Calculated properties

Q: What does r²SCAN give for AuZn5 (space group Cm)?
A: The volume per atom is 15 A^3/atom.

Q: What does r2SCAN+rVV10 give for Ba3O (space group P63/mcm)?
A: The volume per atom is 43 A^3/atom.

Task: estimate the r2SCAN+rVV10 result for Mg4LaCd (space group P4/mmm).
Answer: volume per atom 24 A^3/atom

Q: What does r²SCAN give for Zr2NiAl5 (space group Pbam)?
A: The volume per atom is 16 A^3/atom.

Task: estimate the r²SCAN result for Mg4ZrN4 (space group P-1).
Answer: volume per atom 13 A^3/atom

Task: estimate the r2SCAN+rVV10 result for HfAuCuIn (space group F-43m).
Answer: volume per atom 18 A^3/atom

Task: estimate the PBEsol result for ScMo5 (space group C2/m) (at 3 GPa).
Answer: volume per atom 16 A^3/atom

Task: estimate the r²SCAN result for NaInPb (space group P4/nmm).
Answer: volume per atom 30 A^3/atom

Q: What does rVV10 give for C6H2Ga2Cl2O4 (space group P-1)?
A: The volume per atom is 13 A^3/atom.

Q: What does PBEsol give for MgScSe2 (space group P4/mmm)?
A: The volume per atom is 20 A^3/atom.

Task: estimate the HSE06 result for W6Mo3Cr3C7N5 (space group P1) (+1% (001) biaxial strain).
Answer: volume per atom 10 A^3/atom

Task: estimate the optPBE-vdW result for SrTlSCl (space group R3m).
Answer: volume per atom 32 A^3/atom

Task: estimate the HSE06 result for BeGa2Te4 (space group I-4) (+2% (001) biaxial strain).
Answer: volume per atom 29 A^3/atom

Task: estimate the HSE06 result for Mn16PbGe (space group C2/m).
Answer: volume per atom 11 A^3/atom

Q: What does PET-OMAD-S (machine-learned potential) give for MgHgBeS3 (space group Imm2)?
A: The volume per atom is 20 A^3/atom.

Q: What does r2SCAN+rVV10 give for Co6HfZrTiSi6 (space group Fmm2)?
A: The volume per atom is 13 A^3/atom.